Computed values

Q: What does DFT-PBE give for orthorhombic Ni2GaSb (Pmn2_1)?
A: The unit cell volume is 126.4 Å³ and the number of atoms in the cell is 8.

Task: estimate the DFT-r2SCAN result for tetragonal LaPaGe2O8 (I-4m2).
Answer: conventional cell volume (24 atoms) 336.2 Å³ and volume per atom 14.01 Å³

Q: What does r2SCAN+D3(BJ)-ATM give for tetragonal SrMgAuSi2 (I-4m2)?
A: The unit cell volume is 201.7 Å³ and the number of formula units Z is 2.

Q: What does DFT-r2SCAN give for rhombohedral Ni4As3P5 (R3)?
A: The unit cell volume (hexagonal axes) is 515.2 Å³ and the number of formula units Z is 3.

Q: What does DFT-r2SCAN give for monoclinic BaYFe2O6 (Pc)?
A: The unit cell volume is 237.2 Å³, the number of atoms in the cell is 20 and the volume per atom is 11.86 Å³.

Q: What does DFT-r2SCAN give for monoclinic ordered AgTe0.5S1.5 (Cc)?
A: The unit cell volume (24 atoms) is 567.9 Å³.

Q: What does DFT-r2SCAN give for tetragonal Ni3Fe (I4/mmm)?
A: The unit-cell volume is 86.71 Å³, the number of formula units Z is 2 and the volume per atom is 10.84 Å³.

Task: estimate the DFT-PBEsol result for monoclinic Sr2ZnTeO6 (C2/m).
Answer: cell volume V (20 atoms) 251.4 Å³

Task: estimate the optPBE-vdW result for monoclinic CsInBr2 (C2/c).
Answer: volume of the conventional unit cell (Z = 4) 697.6 Å³

Task: estimate the PET-OMat-S (machine-learned potential) result for Ti4NiP (P4/mcc).
Answer: volume of the conventional unit cell 176.7 Å³ and number of atoms in the cell 12

Task: estimate the PET-OMat-S (machine-learned potential) result for tetragonal Ga2AlBAs4 (P-42m).
Answer: unit cell volume (Z = 1) 167.8 Å³

Q: What does SevenNet-0 (machine-learned potential) give for cubic PbZrO3?
A: The unit cell volume (Z = 1) is 74.55 Å³.

Task: estimate the DFT-r2SCAN result for rhombohedral CaYHf3N5 (R3m).
Answer: unit cell volume (hexagonal axes, 60 atoms) 760.8 Å³

Q: What does r2SCAN+rVV10 give for C10H14O5 (Cc)?
A: The cell volume (116 atoms) is 941.9 Å³.

Task: estimate the DFT-r2SCAN result for cubic Nb15MnC16 (Im-3m).
Answer: conventional cell volume (64 atoms) 714.9 Å³

Q: What does DFT-PBE give for rhombohedral Al4PAs2Sb (R3m)?
A: The volume of the unit cell (hexagonal axes) is 585.8 Å³, the number of formula units Z is 3 and the volume per atom is 24.41 Å³.

Task: estimate the DFT-r2SCAN result for tetragonal AgZn3O4 (P4_2/mnm).
Answer: unit cell volume (Z = 2) 200.2 Å³

Task: estimate the DFT-PBEsol result for monoclinic LiCuGa2Se2S2 (C2) (remark: doubtful: two programs disagree under PBEsol).
Answer: cell volume (16 atoms) 331.2 Å³

Task: estimate the DFT-r2SCAN result for monoclinic Ca2ZnAl6 (C2/m).
Answer: unit cell volume 359.3 Å³, number of formula units Z 2 and volume per atom 19.96 Å³

Task: estimate the PBE+D3(BJ) result for hexagonal LiCu2 (P6/mmm).
Answer: unit cell volume 36.05 Å³, number of formula units Z 1 and volume per atom 12.02 Å³

Q: What does DFT-PBEsol give for cubic In2O (Pn-3m)?
A: The unit cell volume is 127.2 Å³, the number of atoms in the cell is 6 and the volume per atom is 21.20 Å³.

Task: estimate the MACE-MPA-0 (machine-learned potential) result for orthorhombic TaMoZnPt (Pmmm).
Answer: unit cell volume 61.92 Å³ and number of atoms in the cell 4

Q: What does MACE-MPA-0 (machine-learned potential) give for rhombohedral In2BAl2N5 (R3m)?
A: The conventional cell volume (hexagonal axes) is 351.5 Å³, the number of atoms in the cell is 30 and the volume per atom is 11.72 Å³.

Q: What does HISS give for tetragonal BaSrGa2Al2 (P4mm)?
A: The unit cell volume is 158.7 Å³ and the number of formula units Z is 1.

Task: estimate the DFT-HSE06 result for triclinic CuNb2S5O (P1).
Answer: unit cell volume (Z = 1) 194.0 Å³ and volume per atom 21.56 Å³

Q: What does PET-OMAD-S (machine-learned potential) give for monoclinic Lu2SbTe (C2/m) (remark: doubtful: it relaxed to a cell whose proportions differ from the given one's by over 8%)?
A: The cell volume V is 219.4 Å³, the number of formula units Z is 2 and the volume per atom is 27.42 Å³.

Q: What does DFT-r2SCAN give for Ag7Ga2 (P-31m)?
A: The unit cell volume is 153.6 Å³ and the number of formula units Z is 1.

Task: estimate the DFT-PBE result for CuBe2AlS4 (Pc).
Answer: unit cell volume (16 atoms) 264.3 Å³ and volume per atom 16.52 Å³

Q: What does optB86b-vdW give for rhombohedral As2TeSe2 (R-3m)?
A: The volume of the unit cell (hexagonal axes) is 368.0 Å³ and the number of atoms in the cell is 15.

Q: What does r2SCAN+rVV10 give for orthorhombic Sr3Nd8Ni8Sb8Te3 (Imm2)?
A: The cell volume V is 1513 Å³ and the number of atoms in the cell is 60.

Q: What does DFT-r2SCAN give for LiBa2CuAs2 (P-6m2)?
A: The volume of the unit cell (Z = 1) is 156.2 Å³.

Task: estimate the PW91 result for tetragonal ordered In0.5Sc0.5N (P4/mmm).
Answer: conventional cell volume 48.88 Å³ and number of atoms in the cell 4